DFT results

PdZn3 intermetallic in Cmcm by DFT-PBEsol -> cell volume V (16 atoms) 220.4 Å³, volume per atom 13.77 Å³
Heusler Pd2ZrAl in Fm-3m by DFT-PBEsol -> cell volume V (Z = 4) 260.3 Å³